DFT results

Calculations on CuAl2-type NiTa2 (+3% equibiaxial strain in (001)) with r²SCAN yield a perpendicular strain ε_⊥ along the (001) normal of -2.059 %.